Computed values

[DFT (r2SCAN)] Ga2GeS5 [Imm2]: cell volume = 360.5 Å³, number of atoms in the cell = 16, volume per atom = 22.53 Å³
[DFT (LDA)] Sc2O3 [Pbcn]: volume of the conventional unit cell (Z = 4) = 216.6 Å³
[DFT (r2SCAN)] ScTaS [P4/nmm]: volume of the conventional unit cell (6 atoms) = 109.4 Å³
[DFT-PBEsol] Hf2W3Mn [R-3m]: conventional cell volume (hexagonal axes) = 302.5 Å³, number of formula units Z = 3
[hybrid DFT (HSE06)] CsZn4BiAs2 [P4/mmm]: cell volume = 207.3 Å³, number of atoms in the cell = 8
[r²SCAN+rVV10] KLiS [P4/nmm]: unit-cell volume = 126.9 Å³, number of formula units Z = 2
[DFT (r2SCAN)] KScTi2O6 [Amm2]: conventional cell volume (20 atoms) = 236.8 Å³
[DFT (r2SCAN)] ordered CdSe0.8Te0.2 [Immm]: unit cell volume (20 atoms) = 482.6 Å³
[DFT (r2SCAN)] GdIrZn4 [F-43m]: cell volume = 371.5 Å³, number of atoms in the cell = 24
[MACE-MPA-0 (machine-learned potential)] In2Te5 [I4/m]: unit cell volume = 515.1 Å³, number of atoms in the cell = 14, volume per atom = 36.79 Å³
[r²SCAN+rVV10] Hf3BN5 [P2_1/c]: cell volume = 428.0 Å³, number of formula units Z = 4
[PET-OMat-S (machine-learned potential)] VW [Pm-3m]: unit-cell volume = 29.32 Å³, number of formula units Z = 1